Task: estimate the MACE-MPA-0 (machine-learned potential) result for La2ScTiO6 [P4/mmm, no. 123].
Answer: volume of the unit cell (10 atoms) 128.7 Å³